We ran r²SCAN+rVV10 on C₁₁H₁₀N₂O₅S in P1̄ and found that its mean electron mass is 6.60 m_e. We ran r²SCAN+rVV10 on K2CuSbCl6 in P1 and found that its mean electron mass is 0.88 m_e. When NH₄NaPO₃F·H₂O in Pc is calculated with r²SCAN+rVV10, the mean electron mass is 0.53 m_e. We ran SOGGA on SrCaCdAsP in Cmc2₁ and found that its mean electron mass is 0.34 m_e. We ran OFR2 on MgIn₂Se₂Te₂ in C2 ((001) biaxial strain, ε = -1.2%) and found that its mean electron mass is 0.17 m_e. We ran r²SCAN+rVV10 on K₄BeAs₂ in R3̄m and found that its mean electron mass is 0.30 m_e. We ran r²SCAN on SnF₃ in P4₂/mcm and found that its mean electron mass is 0.56 m_e. When LiTiIrSn in F4̄3m is calculated with AM05, the mean electron mass is 0.87 m_e.